Computed values

tetragonal Ag2CdSnTe4 [I-4], temperature: 900, bands: hse06, carriers: electrons, doping: 19 by AMSET without the carriers' screening of phonons (r²SCAN's bands fitted to HSE06's, with spin-orbit coupling) → share of polar phonons in the pure crystal's scattering of electrons at 900 K 88 %, rate at which polar phonons scatter electrons in the pure crystal at 900 K 46.8 per ps, Seebeck coefficient with 10¹⁹ electrons per cm³ at 900 K by AMSET -205 μV/K